DFT results

Crystal, Space group, System, Functional, Result
Co2Ni13, C2/m, fixed Fe13Co2 cell, PBEsol, DOS within ~0.4 eV of E_F 1.821 states/eV per atom; spin polarization near the Fermi level -63.03 %; maximum local spin moment 1.928 Bohr magnetons
MoTaS3Te, P3m1, -, LDA (VWN), DOS within ~0.2 eV of E_F 0.761 states/eV per atom; maximum local spin moment 0.000 Bohr magnetons
Zr3PdPt2ZnIn2, Amm2, -, r2SCAN, N(E_F) with SOC 0.28 per eV per atom
Np2LiNa3Te6, C2/m, -, r²SCAN+rVV10, enthalpy of formation -1.15 eV per atom
HfTiSnS6, R-3, -, HSE06, calculated E_g^dir 1.584 eV
half-Heusler ScNiBi, F-43m, "C on Bi's site, in the growth that favours it most", r²SCAN with HSE06 band edges, energy of formation for net charge +1 with the electron chemical potential at the VBM 4.43 eV; energy of formation for net charge 0 with the electron chemical potential at the VBM 4.09 eV; energy of formation for net charge -1 with the electron chemical potential at the VBM 4.10 eV
NaTa7W6Bi2, P4/mmm, -, r2SCAN, enthalpy of formation -0.05 eV per atom
NiIrF6, R-3, -, HSE06, calculated lowest direct bandgap 2.14 eV